DFT results

crystal, space group, theory, volume of the unit cell [Å³], number of formula units Z
AlBPSb, Pm, MACE-MPA-0 (machine-learned potential), 156.4, 2